Calculated properties

Electrons as charge carriers in BaCaMgTe3 (Cmcm) was studied in HSE06 + SOC, where its thermopower S with 1e+18 carriers/cm³ at 600 K equals -479 μV K⁻¹, its thermopower S with 1e+19 carriers/cm³ at 600 K equals -284 μV K⁻¹ and its thermopower S with 1e+20 carriers/cm³ at 600 K equals -115 μV K⁻¹. Within r2SCAN + SOC, holes in the valence band of alpha-RbN3 is found to have a thermopower S with 1e+18 carriers/cm³ at 600 K of 755 μV K⁻¹, a thermopower S with 1e+19 carriers/cm³ at 600 K of 557 μV K⁻¹, a thermopower S with 1e+20 carriers/cm³ at 600 K of 360 μV K⁻¹ and a thermopower S with 1e+21 carriers/cm³ at 600 K of 177 μV K⁻¹. Within HSE06 + SOC, holes in the valence band of Na6Ge2S7 (C2/c) (remark: The holes are so heavy that they may hop rather than move in bands, which the calculation assumes) is found to have a thermopower S with 1e+18 carriers/cm³ at 600 K of 780 μV K⁻¹, a thermopower S with 1e+19 carriers/cm³ at 600 K of 582 μV K⁻¹, a thermopower S with 1e+20 carriers/cm³ at 600 K of 384 μV K⁻¹ and a thermopower S with 1e+21 carriers/cm³ at 600 K of 190 μV K⁻¹. Within HSE06 + SOC, holes in the valence band of Sr2AlSbO6 (Fm-3m) is found to have a thermopower S with 1e+18 carriers/cm³ at 600 K of 787 μV K⁻¹, a thermopower S with 1e+19 carriers/cm³ at 600 K of 588 μV K⁻¹, a thermopower S with 1e+20 carriers/cm³ at 600 K of 391 μV K⁻¹ and a thermopower S with 1e+21 carriers/cm³ at 600 K of 199 μV K⁻¹. Within HSE06 + SOC, electrons as charge carriers in Zn3In2F8 (C2/m) is found to have a thermopower S with 1e+18 carriers/cm³ at 600 K of -680 μV K⁻¹, a thermopower S with 1e+19 carriers/cm³ at 600 K of -482 μV K⁻¹, a thermopower S with 1e+20 carriers/cm³ at 600 K of -288 μV K⁻¹ and a thermopower S with 1e+21 carriers/cm³ at 600 K of -117 μV K⁻¹. Within r2SCAN + SOC, electrons as charge carriers in Sc3AlO6 (R-3) is found to have a thermopower S with 1e+18 carriers/cm³ at 600 K of -787 μV K⁻¹, a thermopower S with 1e+19 carriers/cm³ at 600 K of -589 μV K⁻¹, a thermopower S with 1e+20 carriers/cm³ at 600 K of -393 μV K⁻¹ and a thermopower S with 1e+21 carriers/cm³ at 600 K of -209 μV K⁻¹. Electrons as charge carriers in TmH3 (P-3c1) was studied in HSE, where its thermopower S with 1e+18 carriers/cm³ at 600 K equals -6 μV K⁻¹, its thermopower S with 1e+19 carriers/cm³ at 600 K equals -158 μV K⁻¹ and its thermopower S with 1e+20 carriers/cm³ at 600 K equals -103 μV K⁻¹. Electrons as charge carriers in Ca3P3N7 (P2/c) was studied in r2SCAN + SOC, where its thermopower S with 1e+18 carriers/cm³ at 600 K equals -681 μV K⁻¹, its thermopower S with 1e+19 carriers/cm³ at 600 K equals -484 μV K⁻¹, its thermopower S with 1e+20 carriers/cm³ at 600 K equals -293 μV K⁻¹ and its thermopower S with 1e+21 carriers/cm³ at 600 K equals -134 μV K⁻¹. Electrons as charge carriers in ε-HfH2 was studied in HSE06 + SOC, where its thermopower S with 1e+18 carriers/cm³ at 600 K equals -10 μV K⁻¹, its thermopower S with 1e+19 carriers/cm³ at 600 K equals -11 μV K⁻¹, its thermopower S with 1e+20 carriers/cm³ at 600 K equals -11 μV K⁻¹ and its thermopower S with 1e+21 carriers/cm³ at 600 K equals -13 μV K⁻¹. Electrons as charge carriers in guanajuatite (Bi2Se3) was studied in HSE06 + SOC, where its thermopower S with 1e+18 carriers/cm³ at 600 K equals -565 μV K⁻¹, its thermopower S with 1e+19 carriers/cm³ at 600 K equals -367 μV K⁻¹, its thermopower S with 1e+20 carriers/cm³ at 600 K equals -177 μV K⁻¹ and its thermopower S with 1e+21 carriers/cm³ at 600 K equals -52 μV K⁻¹. Holes in the valence band of MgMoO4 (I41/amd) was studied in r2SCAN + SOC, where its thermopower S with 1e+18 carriers/cm³ at 600 K equals 867 μV K⁻¹, its thermopower S with 1e+19 carriers/cm³ at 600 K equals 668 μV K⁻¹, its thermopower S with 1e+20 carriers/cm³ at 600 K equals 470 μV K⁻¹ and its thermopower S with 1e+21 carriers/cm³ at 600 K equals 272 μV K⁻¹. Within r2SCAN + SOC, electrons in Na3SbS4 (I-43m) is found to have a thermopower S with 1e+18 carriers/cm³ at 600 K of -643 μV K⁻¹, a thermopower S with 1e+19 carriers/cm³ at 600 K of -446 μV K⁻¹, a thermopower S with 1e+20 carriers/cm³ at 600 K of -260 μV K⁻¹ and a thermopower S with 1e+21 carriers/cm³ at 600 K of -118 μV K⁻¹. Holes in the valence band of alpha-Na2S2 was studied in r2SCAN + SOC (remark: The undoped crystal's own electrons and holes change the coefficient by 10 μV/K or more up to 10¹⁸ per cm³ at 900 K, and the second set's often at heavier doping and lower temperature too. Those values hang on the gap, and on giving electrons and holes the same relaxation time. r2SCAN usually makes a gap too narrow. HSE06 gives these bands a gap of 1.89 eV), where its thermopower S with 1e+18 carriers/cm³ at 600 K equals 694 μV K⁻¹, its thermopower S with 1e+19 carriers/cm³ at 600 K equals 497 μV K⁻¹, its thermopower S with 1e+20 carriers/cm³ at 600 K equals 304 μV K⁻¹ and its thermopower S with 1e+21 carriers/cm³ at 600 K equals 136 μV K⁻¹. Electrons as charge carriers in PtGeS3 (C2/m) was studied in r2SCAN + SOC, where its thermopower S with 1e+18 carriers/cm³ at 600 K equals -465 μV K⁻¹, its thermopower S with 1e+19 carriers/cm³ at 600 K equals -272 μV K⁻¹, its thermopower S with 1e+20 carriers/cm³ at 600 K equals -114 μV K⁻¹ and its thermopower S with 1e+21 carriers/cm³ at 600 K equals -89 μV K⁻¹. Within HSE06 + SOC, electrons as charge carriers in AgAsTeO6 (P-31c) is found to have a thermopower S with 1e+18 carriers/cm³ at 600 K of -456 μV K⁻¹, a thermopower S with 1e+19 carriers/cm³ at 600 K of -262 μV K⁻¹ and a thermopower S with 1e+20 carriers/cm³ at 600 K of -100 μV K⁻¹. Holes in the valence band of Sc2Te3 (C2/m) was studied in r2SCAN + SOC (remark: The undoped crystal's own electrons and holes change the coefficient by 10 μV/K or more up to 10¹⁹ per cm³ at 300 K, up to 10²⁰ at 600 K and up to 10²⁰ at 900 K, and the second set's often at heavier doping and lower temperature too. Those values, of which some even have their sign reversed, hang on the overlap, and on giving electrons and holes the same relaxation time. r2SCAN can close a real gap. HSE06 gives these bands a gap of 0.22 eV), where its thermopower S with 1e+18 carriers/cm³ at 600 K equals -15 μV K⁻¹, its thermopower S with 1e+19 carriers/cm³ at 600 K equals 0 μV K⁻¹ and its thermopower S with 1e+20 carriers/cm³ at 600 K equals 78 μV K⁻¹. Electrons as charge carriers in MgCdSn2P4 (I-4) was studied in HSE06 + SOC, where its thermopower S with 1e+18 carriers/cm³ at 600 K equals -329 μV K⁻¹, its thermopower S with 1e+19 carriers/cm³ at 600 K equals -152 μV K⁻¹ and its thermopower S with 1e+20 carriers/cm³ at 600 K equals -78 μV K⁻¹. Holes in the valence band of Mg2ZnSe2S (Cmc21) was studied in r2SCAN + SOC, where its thermopower S with 1e+18 carriers/cm³ at 600 K equals 659 μV K⁻¹, its thermopower S with 1e+19 carriers/cm³ at 600 K equals 462 μV K⁻¹, its thermopower S with 1e+20 carriers/cm³ at 600 K equals 271 μV K⁻¹ and its thermopower S with 1e+21 carriers/cm³ at 600 K equals 116 μV K⁻¹. Electrons in LiTi2(PO4)3 (R-3c) was studied in HSE06 + SOC (remark: The electrons are so heavy that they may hop rather than move in bands, which the calculation assumes), where its thermopower S with 1e+18 carriers/cm³ at 600 K equals -824 μV K⁻¹, its thermopower S with 1e+19 carriers/cm³ at 600 K equals -626 μV K⁻¹, its thermopower S with 1e+20 carriers/cm³ at 600 K equals -428 μV K⁻¹ and its thermopower S with 1e+21 carriers/cm³ at 600 K equals -232 μV K⁻¹. Within r2SCAN + SOC, holes in DyIrSi3 (I4mm) (remark: The undoped crystal's own electrons and holes change the coefficient by 10 μV/K or more up to 10²¹ per cm³ at 300 K, up to 10²¹ at 600 K and up to 10²¹ at 900 K, and the second set's often at heavier doping and lower temperature too. Those values hang on the overlap, and on giving electrons and holes the same relaxation time. In the DFT code and without spin-orbit coupling, HSE06 gives these bands no gap) is found to have a thermopower S with 1e+18 carriers/cm³ at 600 K of 3 μV K⁻¹, a thermopower S with 1e+19 carriers/cm³ at 600 K of 4 μV K⁻¹, a thermopower S with 1e+20 carriers/cm³ at 600 K of 4 μV K⁻¹ and a thermopower S with 1e+21 carriers/cm³ at 600 K of 4 μV K⁻¹. Holes in the valence band of Ca2Mg2As2O (I4/mmm) was studied in r2SCAN + SOC, where its thermopower S with 1e+18 carriers/cm³ at 600 K equals 642 μV K⁻¹, its thermopower S with 1e+19 carriers/cm³ at 600 K equals 445 μV K⁻¹, its thermopower S with 1e+20 carriers/cm³ at 600 K equals 260 μV K⁻¹ and its thermopower S with 1e+21 carriers/cm³ at 600 K equals 126 μV K⁻¹. Holes in the valence band of La2HfN2S2 (I4/mmm) was studied in HSE06 + SOC, where its thermopower S with 1e+18 carriers/cm³ at 600 K equals 531 μV K⁻¹, its thermopower S with 1e+19 carriers/cm³ at 600 K equals 334 μV K⁻¹, its thermopower S with 1e+20 carriers/cm³ at 600 K equals 149 μV K⁻¹ and its thermopower S with 1e+21 carriers/cm³ at 600 K equals 53 μV K⁻¹. Electrons as charge carriers in Ag2HgSiSe4 (I-42m) was studied in r2SCAN + SOC (remark: The undoped crystal's own electrons and holes change the coefficient by 10 μV/K or more up to 10¹⁸ per cm³ at 600 K and up to 10¹⁹ at 900 K, and the second set's often at heavier doping and lower temperature too. Those values hang on the gap, and on giving electrons and holes the same relaxation time. r2SCAN usually makes a gap too narrow. HSE06 gives these bands a gap of 0.94 eV), where its thermopower S with 1e+18 carriers/cm³ at 600 K equals -224 μV K⁻¹, its thermopower S with 1e+19 carriers/cm³ at 600 K equals -125 μV K⁻¹ and its thermopower S with 1e+20 carriers/cm³ at 600 K equals -63 μV K⁻¹. Electrons as charge carriers in Al2SiO (I-42d) was studied in r2SCAN + SOC (remark: The undoped crystal's own electrons and holes change the coefficient by 10 μV/K or more up to 10²⁰ per cm³ at 300 K, up to 10²⁰ at 600 K and up to 10²⁰ at 900 K, and the second set's often at heavier doping and lower temperature too. Those values, of which some even have their sign reversed, hang on the overlap, and on giving electrons and holes the same relaxation time. r2SCAN can close a real gap. HSE06 gives these bands no gap), where its thermopower S with 1e+18 carriers/cm³ at 600 K equals 26 μV K⁻¹, its thermopower S with 1e+19 carriers/cm³ at 600 K equals 25 μV K⁻¹, its thermopower S with 1e+20 carriers/cm³ at 600 K equals 14 μV K⁻¹ and its thermopower S with 1e+21 carriers/cm³ at 600 K equals -31 μV K⁻¹.